- Si29.9La4.7Al1.8O51.5N12.1 glass: a learned potential density 3.026 g/cm³, number of atoms per unit volume 71.778 atoms/nm³, mean coordination of the cations 4.358